AgFeSnSe4 [Imma]
functional: GGA-PBEsol
V/N: 22.0 Å³ per atom

Mo2NbW [P4/mmm]
functional: mBEEF
V/N: 15.8 Å³ per atom